First-principles data

| Formula | Symmetry | System | measured | Functional | Remark | Result |
|---|---|---|---|---|---|---|
| Ca2In2S5 | P-3m1, no. 164 | temperature: 300 | - | Boltzmann equation in the hybrid HSE06+D3 | - | mean phonon thermal conductivity at room temperature from Boltzmann transport with the HSE06 hybrid functional 8.16 W/(m K); smallest eigenvalue of κ_lat (HSE06, phonon BTE, T = 300 K) 2.18 W/(m K); κ_ph anisotropy ratio (max/min, 300 K, HSE06-BTE) 5.11; mean relative phonon linewidth at room temperature (BTE, HSE06) 1.17 %; HSE06 BTE fraction of phonon thermal conductivity arising from intermode tunneling at room temperature 1.88 % |
| F-43m BN(110) on F-43m GaAs(110) | - | - | - | r2SCAN+rVV10 | - | ideal work of separation 0.247 J/m^2; minimum atom–atom distance between film and substrate 3.16 angstrom; interface dipole potential -0.0799 eV |
| CdCu2GeTeSe3 | Cm, no. 8 | using the MgCu2GeTeSe3 cell parameters | - | PET-OMat-S+D3(BJ) (machine-learned potential) | - | lowest Γ-point phonon frequency excluding acoustic modes (imaginary reported as negative) 26.49 1/cm |
| CsNpI6 | R-3m, no. 166 | - | - | r2SCAN+rVV10 | - | density of states at the Fermi level with spin-orbit coupling 0.47 per eV per atom |
| Zn2SnSiSb4 | I-4 | - | - | r²SCAN | - | cell volume per atom 29.5 Å³/atom |
| DyRhGe | Pnma, no. 62 | - | - | r²SCAN | - | unscreened Drude plasma frequency ħω_p 3.08 eV; lowest bare plasma energy over all polarisations 2.66 eV; energy of the lowest plasmon mode 16.21 eV; fraction of incident sunlight absorbed by an opaque specimen 50 %; luminous transmittance T_lum for a 10 nm thin film 29 %; hyperbolic bandwidth 0.00 eV |
| Fe2S3N | Cc, no. 9 | - | - | BEEF-vdW | - | total magnetic moment per atom 0.14 Bohr magnetons per atom |
| K2P3 | Fddd, no. 70 | - | - | r2SCAN+rVV10 | - | effective hole mass parallel to b 1.9 m_0; hole eff. mass (c direction) 3.4 m_0; effective hole mass parallel to a 4.3 m_0 |
| VSb3(PO4)4 | Pm, no. 6 | - | - | HSE06 | - | magnitude of the largest V magnetic moment within atomic spheres 1.50 Bohr magnetons |
| Ni6AuZn5(001) surface | P2/m, no. 10 | 12.5-Å-thick slab | - | r2SCAN+rVV10 | doubtful: the cells may differ in a second way, such as a distortion that only some of them made, so their differences needn't come from the stated change | E_surf 2.01 J/m^2 |
| Ca6Ge2O | P21/c, no. 14 | point defect N_i | - | the study of a defect (r2SCAN, against HSE06's band edges) | - | defect formation energy at mid-gap under the most favorable growth conditions -1.00 eV; interstitial formation energy at mid-gap (elemental reference) -3.72 eV |
| lutetium phosphate (LuPO4) | P4/nbm, no. 125 | - | LuPO4 (I41/amd): refractive index = 1.855 (at 589 nm, along c) | HSE06+BSE | doubtful | binding energy of the first direct exciton 1.499 eV; excitation energy of the lowest-lying bright excitonic state 5.425 eV; index of refraction n at a wavelength of 589 nm accounting for electron-hole attraction 1.882 |
| Ba3PbCl8 | I4/mmm, no. 139 | - | - | r2SCAN+rVV10 | - | ΔE_hull 26 meV atom⁻¹; E_coh per atom 4.30 eV atom⁻¹; theoretical density 4.01 g/cm³; DFT+SOC formation energy -2.585 eV atom⁻¹ |
| TiCrSi4 | F222, no. 22 | - | - | r²SCAN | - | cell volume per atom 12.9 Å³/atom |
| NpBi3 | Pm-3m, no. 221 | - | - | r²SCAN | - | ΔH_f -0.30 eV atom⁻¹ |
| Zr10In3Sb3 | P-62m | - | - | r²SCAN | - | R(450 nm) 43 %; R(550 nm) 55 %; R(633 nm) 54 %; R(650 nm) 54 % |
| InSn2SbO8 | C2/c, no. 15 | - | - | r²SCAN | - | calculated E_g^dir 1.94 eV |
| PtAu5 | P-62m, no. 189 | uniaxial strain ∥ [1-100]: -3% | - | PBEsol | - | cell volume per atom 16.5 Å³/atom |
| strontium gallate (SrGa2O4) | P21, no. 4 | - | - | HSE06 | - | calculated E_g^dir 4.81 eV |
| β-lanthanum disulfide | - | evaluated at temperature T = 600 K | - | r²SCAN | - | phonon thermal conductivity (κ_ph) 1.5 W/(m K); κ_lat without phonon-isotope scattering 1.5 W/(m K); lattice thermal conductivity at a grain size of 100 nm 1.3 W/(m K); phonon thermal diffusivity 0.86 mm²/s; constant-volume heat capacity 1.74 MJ/(m³ K); anharmonic phonon linewidth as a percentage of phonon frequency (weighted by heat capacity) 3.8 |
| hexagonal gallium nitride | - | Ge_Ga-Fe_Ga | - | r²SCAN | - | (+1/0) level relative to the valence band maximum 1.98 eV |
| Rb2OsCl6 | I4/mmm | - | - | r2SCAN+rVV10 | - | avg. Bader charge (Rb) 0.88 e; avg. Bader charge (Os) 1.52 e; avg. Bader charge (Cl) -0.54 e |
| MoSe4At | P-1 | - | - | r2SCAN+rVV10 | - | ΔH_f -0.35 eV atom⁻¹ |
| KHSi2O5 | Pnma, no. 62 | - | - | r²SCAN | - | calculated E_g^dir 5.82 eV |
| Fm-3m RbH(100) on I4/mmm Ca4Bi2O(001) | - | - | - | r2SCAN+rVV10 with HSE06 band edges | - | VBM of the film relative to the substrate -3.16 eV; CBM of the film relative to the substrate -0.183 eV |
| Ti4Co3Cu | Pmmm | - | - | r²SCAN | - | total magnetic moment per atom 0.21 Bohr magnetons per atom |
| perovskite CuSeO3 | Pnma | - | - | r²SCAN | - | B/G 1.42; speed of sound (longitudinal) 4.51 km s⁻¹; transverse acoustic velocity 2.72 km s⁻¹; average sound velocity 3.00 km s⁻¹; θ_D 393 K; κ_min 1.1 W/(m K) |
| Al3PAs2 | I-4m2, no. 119 | - | - | HSE06 | - | calculated band-gap energy 2.14 eV |
| LaMoN3 | R3c | - | - | r²SCAN | - | ion-clamped dielectric constant (r²SCAN) 11.79 |
| KW2O5(AsO4) | P212121, no. 19 | - | - | r²SCAN | - | K 3p orbital occupancy per atom 6.0; centroid of the occupied K 3p PDOS (E_VBM = 0) -10.64 eV; W 5d orbital occupancy per atom 3.1; centroid of the occupied W 5d PDOS (E_VBM = 0) -4.10 eV; As 4s orbital occupancy per atom 0.5; centroid of the occupied As 4s PDOS (E_VBM = 0) -8.74 eV |
| Ti5VNiPd | Pmm2, no. 25 | +3% isotropic strain within the (100) plane | - | r²SCAN | - | cell volume per atom 15.5 Å³/atom |
| germanium disulfide (GeS2) | I-42d, no. 122 | conduction electrons | - | r2SCAN + spin-orbit coupling | - | 900 K Seebeck coefficient when doped to 1e+18 carriers per cubic centimeter -754 μV/K; 900 K Seebeck coefficient when doped to 1e+19 carriers per cubic centimeter -556 μV/K; 900 K Seebeck coefficient when doped to 1e+20 carriers per cubic centimeter -360 μV/K; 900 K Seebeck coefficient when doped to 1e+21 carriers per cubic centimeter -185 μV/K |